Computed values

r²SCAN+SOC predicts that chromium cobalt arsenide (CrCoAs) (P-62m) has a spin magnetisation of 1.25 T.
r²SCAN+SOC gives CoPt2Cu (R-3m) a spin magnetisation of 0.51 T.
r²SCAN+SOC gives C$_9$H$_{11}$MnN$_9$O$_2$ (C2/c) a spin magnetisation of 0.19 T.